Pt2SrBaTe2 (Imm2, orthorhombic)
functional: r2SCAN+rVV10
unit cell volume: 657.8 Å³
number of atoms in the cell: 24

Bi4Sc5S (I4/mmm, tetragonal)
functional: SevenNet-0 (machine-learned potential)
unit cell volume: 515.4 Å³
number of formula units Z: 2
volume per atom: 25.77 Å³

SnZnAl2N4 (Pm, monoclinic)
functional: DFT-LDA
unit cell volume: 93.43 Å³
number of atoms in the cell: 8

Nb (Im-3m)
functional: MACE-MPA-0 (machine-learned potential)
unit cell volume (2 atoms): 36.50 Å³
volume per atom: 18.25 Å³

Al4VNbSc2Sb4 (C222, orthorhombic)
functional: PET-OMat-S (machine-learned potential)
unit cell volume (24 atoms): 473.7 Å³

ferric vanadate (I41md, tetragonal)
functional: r2SCAN+U
unit cell volume: 241.7 Å³
number of atoms in the cell: 24
volume per atom: 10.07 Å³

dicopper trioxide (R-3c, rhombohedral)
functional: HSE06 hybrid DFT
unit cell volume (hexagonal axes, 30 atoms): 279.6 Å³
volume per atom: 9.320 Å³

NbTaSi2P2 (P4mm, tetragonal)
functional: DFT (PBEsol)
unit cell volume (6 atoms): 88.92 Å³